Computed values

compound & symmetry & system & theory & result \\
\hline
Al$_{2}$MoZn & I4/mmm, #139 & - & PBEsol+SOC & density of states within about 0.2 eV of the Fermi energy 0.096 states/eV per atom \\
AsFe$_{4}$P$_{3}$Ra$_{2}$ & Amm2, #38 & - & DFT-PBEsol & density of states within about 0.2 eV of the Fermi energy 0.532 states/eV per atom \\
GaTiZr$_{4}$ & P4/mmm, #123 & - & DFT-PBEsol & density of states within about 0.2 eV of the Fermi energy 1.093 states/eV per atom; isotropic shear modulus μ (Hill approximation) 34.13 GPa; aggregate Young's modulus Y (VRH) 92.47 GPa; elastic stiffness constant C$_{11}$ 158.6 GPa; elastic stiffness constant C$_{12}$ 61.69 GPa; elastic stiffness constant C$_{13}$ 94.73 GPa \\
MoTa$_{2}$W$_{2}$ & I4mm, #107 & uniaxial strain ∥ [100]: +3%, transverse dimensions constant & DFT (r2SCAN) & density of states within about 0.2 eV of the Fermi energy 0.516 states/eV per atom; ΔE vs. the undeformed cell 19.08 meV/atom; σ (uniaxial, tension positive) 11.74 GPa \\
titanium digermanide (TiGe$_{2}$) & I4/mmm, #139 & - & SOGGA11 & density of states within about 0.2 eV of the Fermi energy 1.002 states/eV per atom; Fermi-surface average of v$_{F}$ 4.002 10⁵ m/s \\
BaCuZr & P4/nmm, #129 & using the BaZrPt cell parameters & optB88-vdW & density of states within about 0.2 eV of the Fermi energy 1.283 states/eV per atom \\
AuCuPdSn$_{2}$ & - & (11-20)-oriented slab, around 9 Å in thickness, indices relative to the ordered structure's axes, outermost Sn exchanged for Sb & hybrid DFT (HSE06) & density of states within about 0.2 eV of the Fermi energy 0.246 states/eV per atom \\
GeV$_{3}$ & Pm-3n, #223 & using the V$_{3}$Sn cell parameters & DFT (LDA) & density of states within about 0.2 eV of the Fermi energy 1.698 states/eV per atom \\